Computed values

Formula	Symmetry	System	Theory	Remark	Calculated energy band gap [eV]	measured
Ni2Rh5Pt2	C2/m	-	r2SCAN	-	0.00	-
ScZr2N3	Immm	-	r2SCAN	-	0.00	-
(010)-oriented In2MnZr2S6 surface	C2/m	16.3 Å slab	HISS	not the ground state	1.46	-
ordered In0.5Al0.5N	Pmn2_1	uniaxially strained by -0.8% along [010]	DD-r2SCANH	-	2.59	In0.5Al0.5N (alloy, wurtzite, P63mc): optical gap = 2.56 eV (film, sputtered on sapphire, degenerate n-type 10^20-10^21 cm-3, Burstein-Moss shifted)
KAuO2	Pmmm	-	HSE06	-	2.87	-
chalcopyrite ZnGeP2	I-42d	-	DD-RSH-CAM	-	1.87	band gap = 2.2 eV (chalcopyrite, 298 K)
PbO2	I41/amd	-	r2SCAN	-	0.16	PbO2 (β, P42/mnm): optical gap = 1.7 eV
β-cristobalite SiO2	I-42d	+1.5% equibiaxial strain in (110)	PBEsol	-	5.71	unstrained SiO2 (quartz, P3121): band gap = 9.0 eV (approximate)